We ran r2SCAN meta-GGA on CaPd4In2Al [R-3m] and found that its bandwidth of hyperbolic dispersion is 0.00 eV and its mean ε2 over 800–2500 nm (interband only, no Drude term) is 21. When SrLa2Rh [P63/mmc] is calculated with r2SCAN meta-GGA, the magnetic moment is 0.14 μB per atom. We ran r²SCAN with independent particles and HSE06's gap, at long wavelengths on CaFe2O4-type SrY2O4 (gap: HSE06, wavelength: 589, thickness: 500) and found that its zero-frequency IPA refractive index n(0) is 1.905 and its independent-particle birefringence Δn in the long-wavelength limit is 0.034. We ran r2SCAN meta-GGA on MoMn2Co [Fm-3m] and found that its wavelength at the reflectance minimum is 550 nm and its reflectivity at the dip is 55 %. When TlNiVBr6 [C2] is calculated with r²SCAN+U+rVV10, the principal EFG component Vzz at the Tl site is -6.52 ×10²¹ V/m², the quadrupole asymmetry parameter for thallium is 0.19, the principal EFG component Vzz at the Ni site is 1.04 ×10²¹ V/m², the quadrupole asymmetry parameter for nickel is 0.31, the modulus of the nickel nuclear quadrupole coupling e²Qq/h is 4.07 MHz and the highest nuclear quadrupole resonance frequency of nickel is 2.07 MHz. We ran r²SCAN+rVV10 on BaGaAs [C2/m] and found that its ε2 at 0.5 eV excluding the intraband (Drude) term is 1.2, its ε2 at 0.75 eV excluding the intraband (Drude) term is 3.4, its ε2 at 1 eV excluding the intraband (Drude) term is 7.7, its ε2 at 1.25 eV excluding the intraband (Drude) term is 9.7, its ε2 at 1.5 eV excluding the intraband (Drude) term is 9.6 and its ε2 at 2 eV excluding the intraband (Drude) term is 7.3. We ran r²SCAN+U on ZnV2O4 [Cm] and found that its formation energy per atom is -2.27 eV/atom. We ran r2SCAN meta-GGA on Zr2FeCu [P4/mmm] and found that its free-carrier plasma frequency is 4.10 eV, its rms electron group velocity at EF is 3.69 ×10⁵ m/s, its resistivity–mean free path product (ρλ) is 11.4 ×10⁻¹⁶ Ω m², its minimum plasma energy ħω_p is 3.19 eV, its maximum plasma frequency is 4.49 eV and its ρλ along the most favorable axis is 9.58 ×10⁻¹⁶ Ω m².